Calculated properties

1. ordered Cd0.25Zn0.75Te (P-43m), holes: PBEsol on HSE06 bands+SOC 300 K drift mobility 140 cm² V⁻¹ s⁻¹, weighted mobility (T = 300 K) 93 cm² V⁻¹ s⁻¹, diffusion coefficient D at room temperature 3.6 cm²/s, carrier momentum relaxation time τ_m at room temperature 40 fs, relative contribution of the acoustic branches to electrical resistivity (nearest 5%) 10, 300 K effective mass for conductivity calculations 0.51 m_e
2. t-ZrO2, holes: PBEsol on HSE06 bands+SOC (remark: The mobility isn't shown to be converged with the carriers' mesh of wavevectors; At their thermal speed the carriers would travel less than 0.5 nm between collisions, so transport in bands, which the calculation assumes, doesn't hold) μ_drift (∥ a, 300 K) 2.3 cm² V⁻¹ s⁻¹, drift mobility along the c axis at room temperature 6.2 cm² V⁻¹ s⁻¹